Simulation summary

Formula & Symmetry & Case & Method & Density of states within about 0.2 eV of the Fermi energy [states/eV per atom] \\
\hline
tetragonal SrNi$_2$Ge$_2$ & I4/mmm, No. 139 & (101) facet, 11.5 Å film & DFT-PBEsol & 0.674 \\